At the r2SCAN meta-GGA level, Ti3MoIr2 (P-3m1) (species: O2) shows an energy given off on taking up O2 of 8.96 eV per molecule and a mass that the first step takes up as O2 of 5.1 %.